First-principles data

With r2SCAN+rVV10, we obtain for Cd2MgSe3 (Imm2) (for T = 300 K) a force from third-order IFCs as % of that from second-order IFCs at classical thermal displacements of 24, a percentage contribution of four-phonon processes to the scattering of heat-carrying phonons of 21 and a percentage contribution of tunneling to thermal conductivity of 2. With r2SCAN and r2SCAN+rVV10, we obtain for Br13Cd3Cs7 (I4/mcm) an electronic dielectric constant of 2.97, an ε_0 − ε_∞ of 3.92, an optical refractive index of 1.72, a birefringence of 0.028, a sub-bandgap reflectance of 0.070 and an electronic polarizability of 83.4 Å³ per formula unit. With r²SCAN, we obtain for Al6Fe2ScZr3 (R3m) an average vacancy-set energy of 2.08 eV. Calculations on HfO2 (hafnium oxide) (Pca21) with r²SCAN yield a single-crystal elastic constant C44 of 97.2 GPa, a single-crystal elastic constant C55 of 93.7 GPa and a single-crystal elastic constant C66 of 137 GPa. Calculations on electrons in the conduction band of Cd(N2H5)2(SO4)2 (cadmium hydrazinium sulfate) (P-1) with r2SCAN + SOC yield a thermoelectric power at 600 K and a carrier density of 1e+18 cm⁻³ of -565 uV/K, a thermoelectric power at 600 K and a carrier density of 1e+19 cm⁻³ of -368 uV/K, a thermoelectric power at 600 K and a carrier density of 1e+20 cm⁻³ of -181 uV/K and a thermoelectric power at 600 K and a carrier density of 1e+21 cm⁻³ of -51 uV/K. Calculations on AgLaSrTe3 (C2/m) with r2SCAN+rVV10 yield an electron effective mass along [001] of 0.28 m_e, a conduction-band effective mass along b of 0.34 m_e and an effective electron mass along a* of 1.0 m_e. With r²SCAN, we obtain for the V_Zn⁰ defect in wurtzite zinc sulfide (P63mc) (36-atom cell, S-rich growth conditions) a ΔE_f of 2.6 eV. With r²SCAN, we obtain for CCo2La2Si2 (C2/m) a La-site V_zz of 7.79 ×10²¹ V/m², an EFG asymmetry parameter η at the La site of 0.46, an unsigned quadrupole coupling constant (QCC) of La of 38.8 MHz, a highest zero-field quadrupole resonance frequency of the La nuclei of 8.13 MHz, a Co-site V_zz of 3.47 ×10²¹ V/m² and an EFG asymmetry parameter η at the Co site of 0.76. Calculations on ErWB4 (Pbam) with r²SCAN yield an E_f of -0.7 eV atom⁻¹. Calculations on p-type carriers in Cu3KTe2 (C2/m) with HSE06 + SOC yield a highest power factor normalised by the relaxation time at room temperature of 12 ×10¹⁰ W/(m K² s), a highest power factor normalised by the relaxation time at 600 K of 23 ×10¹⁰ W/(m K² s) and a highest power factor normalised by the relaxation time at 900 K of 33 ×10¹⁰ W/(m K² s). With r²SCAN, we obtain for Hf4NiP (P4/mcc) an unsigned quadrupole coupling constant (QCC) of Ni of 12.4 MHz, a highest zero-field quadrupole resonance frequency of the Ni nuclei of 6.19 MHz, a P-site V_zz of 7.50 ×10²¹ V/m² and an EFG asymmetry parameter η at the P site of 0.00. Calculations on electrons in the conduction band of IrSi3Sm (I4mm) with HSE yield a thermoelectric power at 900 K and a carrier density of 1e+18 cm⁻³ of 7 uV/K, a thermoelectric power at 900 K and a carrier density of 1e+19 cm⁻³ of 7 uV/K, a thermoelectric power at 900 K and a carrier density of 1e+20 cm⁻³ of 7 uV/K and a thermoelectric power at 900 K and a carrier density of 1e+21 cm⁻³ of 6 uV/K. With r2SCAN + SOC, we obtain for CdO4Zn3 (P3m1) (remark: The undoped crystal's own electrons and holes change the coefficient by 10 μV/K or more up to 10¹⁸ per cm³ at 600 K and up to 10¹⁹ at 900 K, and the second set's often at heavier doping and lower temperature too. Those values, of which some even have their sign reversed, hang on the gap, and on giving electrons and holes the same relaxation time. r2SCAN usually makes a gap too narrow. HSE06 gives these bands a gap of 1.70 eV) a n_i at 600 K of 1.7e+17 per cm³ and a n_i at 900 K of 2.1e+18 per cm³. Calculations on AcCrO6Po (P-31c) with r²SCAN yield an energy above the ground-state hull of 143 meV per atom, a cohesive energy of 5.05 eV atom⁻¹, a theoretical density of 7.31 g cm⁻³ and a SOC-corrected formation energy of -2.052 eV atom⁻¹. With r2SCAN+rVV10, we obtain for C8H7BrO3 (P21/c) a calculated E_g^dir of 3.02 eV. With r²SCAN, we obtain for hexagonal LiZnSb (P63mc) a largest longitudinal component of the piezoelectric stress tensor in any direction of 0.42 C/m², a maximum longitudinal piezoelectric coefficient d_33* of 5.0 pC/N, a maximum shear piezoelectric coefficient d of 6.8 pC/N, a magnitude of the hydrostatic piezoelectric coefficient d_h of 1.3 pC/N, an effective g_33 along the optimum direction of 18.6 mV m/N and a largest squared thickness coupling factor of 0.6 %.